- tetragonal Nb2Sn (#139): DFT (LDA) ΔE_f -0.20 eV per atom
- orthorhombic Pd8Cu2S (#71): DFT-r2SCAN ΔE_f -0.08 eV per atom
- La4N2S3 (C2/c): DFT-HSE06 ΔE_f -2.10 eV per atom
- Sc3Al2B2 (Cmmm): DFT-r2SCAN ΔE_f -0.64 eV per atom
- tetragonal Pt2MnGa: DFT-r2SCAN ΔE_f -0.70 eV per atom
- Na2Au2Se3S (Amm2): DFT-r2SCAN ΔE_f -0.57 eV per atom
- monoclinic TeO3 (#11): DFT-HSE06 ΔE_f -0.77 eV per atom; vs experiment: TeO3 (R-3c): formation enthalpy = -348 kJ/mol (298 K)
- SrAgZn2Ge (Imm2): DFT-r2SCAN ΔE_f -0.33 eV per atom